Calculated properties

Sr₄In₂Zn₆Sn₃Ge₅ in #42 | r2SCAN meta-GGA | cell volume: 1850 Å³ | number of formula units Z: 4